{"formula": "monoclinic CaReN3", "sg": "C2/c, No. 15", "xc": "r²SCAN", "volume of the unit cell [Å³]": 619.6, "number of formula units Z": 8, "volume per atom [Å³]": 15.49}
{"formula": "cubic AlTe", "sg": "Fm-3m, No. 225", "xc": "vdW-DF-cx", "volume of the unit cell (8 atoms) [Å³]": 197.0}
{"formula": "orthorhombic Na2GeBr2Cl2", "sg": "Cmmm, No. 65", "xc": "revTPSS", "volume of the unit cell (14 atoms) [Å³]": 370.2}
{"formula": "YPdSb", "sg": "P4/nmm", "xc": "r²SCAN", "volume of the unit cell (6 atoms) [Å³]": 136.4}
{"formula": "orthorhombic MgZr3Pt2CuAl2", "sg": "Amm2, No. 38", "xc": "r²SCAN", "volume of the unit cell (Z = 2) [Å³]": 319.8, "volume per atom [Å³]": 17.76}
{"formula": "orthorhombic BiSbSe3", "sg": "Pmn21, No. 31", "xc": "PET-OMat-S+D3(BJ) (machine-learned potential)", "volume of the unit cell [Å³]": 537.9, "number of atoms in the cell": 20, "volume per atom [Å³]": 26.90}
{"formula": "Co(OH)2", "sg": "C2/m", "xc": "r2SCAN+U+rVV10", "volume of the unit cell [Å³]": 78.90, "number of atoms in the cell": 10, "volume per atom [Å³]": 7.890}
{"formula": "rhombohedral NaLaZr2O6", "sg": "R3, No. 146", "xc": "PET-MAD-S 1.6 (machine-learned potential)", "volume of the unit cell (hexagonal axes, 30 atoms) [Å³]": 406.1}
{"formula": "monoclinic Y3ScGeBiS2", "sg": "Pm, No. 6", "xc": "PBEsol", "volume of the unit cell (Z = 1) [Å³]": 184.3}
{"formula": "C16H10HgN4S4", "sg": "C2", "xc": "r2SCAN+D3(BJ)", "volume of the unit cell (Z = 2) [Å³]": 859.6}
{"formula": "ZrNiSi2", "sg": "Pmn21", "xc": "SevenNet-0 (machine-learned potential)", "volume of the unit cell [Å³]": 115.4, "number of atoms in the cell": 8}
{"formula": "tetragonal In2AlGaS4", "sg": "I-42m, No. 121", "xc": "BEEF-vdW", "volume of the unit cell (16 atoms) [Å³]": 394.3}
{"formula": "tetragonal Sr2ZrTiO6", "sg": "P4mm, No. 99", "xc": "MACE-MPA-0 (machine-learned potential)", "volume of the unit cell (10 atoms) [Å³]": 137.7, "volume per atom [Å³]": 13.77}
{"formula": "rhombohedral YLuO3", "sg": "R-3c, No. 167", "xc": "PBEsol", "volume of the unit cell (hexagonal axes) [Å³]": 413.6, "number of atoms in the cell": 30}
{"formula": "cubic Mg2TiVRh4", "sg": "Fd-3m, No. 227", "xc": "PBEsol", "volume of the unit cell [Å³]": 1793, "number of atoms in the cell": 128, "volume per atom [Å³]": 14.01}
{"formula": "ScAlN2", "sg": "P-4m2", "xc": "PW91+SOC", "volume of the unit cell [Å³]": 50.26, "number of atoms in the cell": 4}